| Crystal | Space group | Case | Theory | Electronic specific heat coefficient [mJ/(mol K²)] |
|---|---|---|---|---|
| AlCoIrTa | Pmmm, #47 | - | PBEsol+DMFT | 13.780 |
| zinc-blende MnN | - | - | PBEsol+DMFT | 11.100 |
| C2HfNb | R-3m, #166 | ε_biax = +1% in the (11-20) plane | PBEsol+DMFT | 3.292 |
| Co3CuAl2 | P4mm | (110) surface, 5.9 Å film | PBEsol+DMFT | 109.80 |
| NiPd | Pmma, #51 | at a pressure of 9 GPa | PBEsol+DMFT | 37.02 |
| NiRuSc2 | P4/mmm, #123 | - | PBEsol+DMFT | 3.592 |
| AlPd2V | Fm-3m, #225 | lattice parameters set to VNi2Al values | PBEsol+DMFT | 19.384 |
| Pd4Se | P-421c, #114 | - | PBEsol+DMFT | 5.810 |